crystal & space group & system & method & remark & result \\
\hline
chalcopyrite CdSb₂Si & - & Pm_Cd defect & r2SCAN+rVV10 with HSE06 band edges & further charges may be stable; 4f levels left out & (-1/+1) level relative to the valence band maximum 0.77 eV; (-1/+1) level's depth below the conduction band minimum 0.17 eV \\
O₆Sn₂Zr & P-31m & electron transport & r2SCAN with spin–orbit coupling & - & (PF/τ)_max (300 K, abs(S) ≥ 100 μV/K) 2.6 ×10¹⁰ W/(m K² s) \\
Al₂B₂BaO₇ & R32 & Be_B defect & HSE & further charges may be stable & (-1/0) level relative to the valence band maximum 1.12 eV; (-1/0) level's depth below the conduction band minimum 5.27 eV \\
melt-quenched amorphous InGaZnO4 & - & missing O atom (VO), arithmetic mean over sites, Fermi level at E_V, with respect to molecular O2 & HSE & this method failed its lab check; a learned potential made the glass; only 4 of 12 sites gave a value; the carrier often lies away from the defect & formation energy of the defect with charge +1 0.80 eV \\
C₂₀H₁₃BrO₅ & P-1 & - & r2SCAN+rVV10 & - & average electron effective mass 10.00 m_0 \\
AlCu₂Zn₆ & C2/m & - & r²SCAN & - & formation energy from the elements -0.04 eV atom⁻¹ \\
C₃₅H₃₈O₅ & P1 & - & r2SCAN+rVV10 & - & energy above the convex hull 156 meV atom⁻¹; cohesion energy 4.94 eV atom⁻¹; crystal density 1.36 g/cm^3 \\
O₆Rb₂Se₂Sr & R-3m & - & r2SCAN shifted to the HSE06 gap & - & refractive index perpendicular to the c axis at 589 nm 1.77; refractive index n_c at 589 nm 1.64 \\
Sc2Se3 & C2/m & interstitial Se, in the growth that favours it most & r2SCAN with HSE06 band edges & further charges may be stable & defect formation energy at mid-gap 1.34 eV \\
La₀.₂₉Hf₀.₂₆Al₀.₂₄Zr₀.₂₁O₁.₅₈N₀.₁ glass & - & - & r2SCAN+rVV10 & a learned potential made the glass & phonon heat capacity C_v(500 K) in the harmonic approximation 0.430 J/(g K); phonon heat capacity C_v(600 K) in the harmonic approximation 0.444 J/(g K) \\
H₃RuTh & Cmcm & - & r²SCAN & - & wavelength at the reflectance minimum 660 nm; reflectance at the dip minimum 37 % \\
AgAuTe & C2/m & - & r2SCAN+rVV10 & - & distance between the nearest gold and tellurium atoms 2.62 Å; distance between the nearest silver and tellurium atoms 2.81 Å \\
In₂O₆W & Pnnm & - & r²SCAN & - & theoretical E_g^dir (with SOC) 2.86 eV \\
AgMnO4 & P2_1/c & Pr atom occupying an Ag lattice site & r2SCAN with HSE06 band edges & - & number of unpaired spins in the +2 charge state (4f electrons not counted) 0.00; number of unpaired spins in the +1 charge state (4f electrons not counted) 1; number of unpaired spins in the 0 charge state (4f electrons not counted) 2 \\
Co₃FeNi₂ & P-62m & (11-21) surface plane & r²SCAN & - & surface formation energy 2.42 J/m² \\
inverse spinel zinc orthostannate & P4₁22 & - & r²SCAN & - & magnetic moment per atom 0.00 μ_B/atom \\
SrCaBi2F10 & C2 & - & DFT-LDA & doubtful: it includes the strain energy of another functional's geometry & formation energy from the elements -3.25 eV atom⁻¹ \\
MgNiO₇P₂ & P-1 & - & r2SCAN+U & without LO-TO splitting & highest-frequency Γ mode without LO–TO splitting 1174 cm^-1 \\
Be2Zn5S7 & R3m & - & HSE & - & a 3.719 Å; c 64.33 Å; crystal density 3.681 g/cm^3; mean nearest-neighbour (NN) spacing 2.246 Å; min. S–1NN distance 2.093 Å; d_max from S to its first coordination shell 2.340 Å \\
InTe & Fm-3m & neutral In vacancy, In-rich & r2SCAN+rVV10 & - & ΔE_f 0.23 eV \\
zircon (ZrSiO₄) & - & - & r²SCAN & - & valence-band hole effective mass within the ab plane 1.9 m_0; hole effective mass along the c axis 6.0 m_0 \\
Fe₂GeNi₆ & C2/m & - & r²SCAN & - & average Bader volume of Fe 10.2 Å3; average Bader volume of Ni 11.1 Å3; average Bader volume of Ge 13.2 Å3 \\
Al₃N₂Sc₉ & P-3m1 & under biaxial strain of +3% in the (0001) plane & r²SCAN & - & out-of-plane strain ε_⊥ for the (0001) orientation -1.154 % \\
MnTaTe₄ & C2/m & - & r2SCAN+rVV10 & - & ρ × λ (worst axis) 59.2 ×10⁻¹⁶ Ω m²; degree of transport spin polarisation 60 % \\